DFT results

formula, symmetry, theory, formation enthalpy [eV/atom]
Sn3Se5Te, Cm, rev-vdW-DF2, -0.13
VTaMg2O6, R3, r²SCAN+U, -2.99
Ta4Hf, C2/m, MACE-MPA-0 (machine-learned potential), 0.07
MoCaF5, C2/c, r²SCAN+U, -3.39
Co2LaSiP, I4mm, r2SCAN, -0.84
Al2NiHf6, P-62m, HSE06, -0.36
CuP4N7, Pmn21, r2SCAN, -0.35
Pb5SrTe6, C2/m, PET-OMat-S (machine-learned potential), -0.63
Ti2VSi2, P4/mbm, r2SCAN, -0.74
PdKHCl6, P-1, r²SCAN+rVV10, -0.98
CdLuCsBr6, P312, HSE06, -1.76
MnLiBr4, P2/m, r²SCAN+U+rVV10, -1.16